Computed values

AuCuGe (space group Pnma) / r²SCAN / unit-cell volume: 191.0 Å³ / number of atoms in the cell: 12
AgAlBiCaY4 (space group Fmmm) / GGA-PBEsol / conventional cell volume (Z = 8): 1713 Å³
CaO8Zn7 (space group P3m1) / r²SCAN / conventional cell volume (Z = 1): 198.2 Å³
AsKRu (space group P4/nmm) / r²SCAN / cell volume V: 178.7 Å³ / number of formula units Z: 2
OPb3Sn (space group Pm-3m) / GGA-PBE / volume of the unit cell: 132.1 Å³ / number of atoms in the cell: 5 / volume per atom: 26.43 Å³
bismuth scandate (BiScO3) (space group R3c) / MS1 / cell volume V (hexagonal axes): 419.9 Å³ / number of formula units Z: 6
zinc azide (Zn(N3)2) (space group C2) / r²SCAN / volume of the unit cell (28 atoms): 394.5 Å³ / volume per atom: 14.09 Å³
HfPdRhZn (space group I-4m2) / mBEEF / unit cell volume (8 atoms): 121.3 Å³